Sr2SiS4 [Ama2]; r2SCAN+rVV10; unit cell volume 695.8 Å³; number of atoms in the cell 28
PdPtBr6 [R-3]; HSE06; volume of the unit cell (hexagonal axes) 621.3 Å³; number of atoms in the cell 24
CsKIn2Pb2 [P4mm]; SevenNet-0 (machine-learned potential); volume of the unit cell 239.9 Å³; number of formula units Z 1; volume per atom 39.99 Å³
Cd3S2Se [R3m]; PET-OMat-S (machine-learned potential); volume of the unit cell (hexagonal axes) 985.2 Å³; number of atoms in the cell 36
HfCuGe [P4/nmm]; r2SCAN+SOC; unit cell volume 94.93 Å³; number of formula units Z 2
HfGe2SiO8 [P3]; PBE; cell volume V 239.0 Å³; number of atoms in the cell 12
cubic double perovskite Ba2ScTaO6; LAK; unit cell volume (Z = 4) 574.3 Å³; volume per atom 14.36 Å³
WSTe [R3m]; rev-vdW-DF2; conventional cell volume (hexagonal axes) 398.8 Å³; number of atoms in the cell 18
BeCdZn2Se4 [R3m]; r2SCAN+D3(BJ)-ATM+SOC; unit cell volume (hexagonal axes, Z = 3) 539.3 Å³
ordered Cd0.6Mg0.4S0.2Te0.8 [R3m]; SevenNet-l3i5 (machine-learned potential); cell volume (hexagonal axes) 1001 Å³; number of atoms in the cell 30
Pd6In3Tl2Ga [Cmmm]; SevenNet-l3i5 (machine-learned potential); cell volume 442.9 Å³; number of formula units Z 2
YSc3AlN5 [R3m]; PBE; unit cell volume (hexagonal axes) 345.6 Å³; number of formula units Z 3; volume per atom 11.52 Å³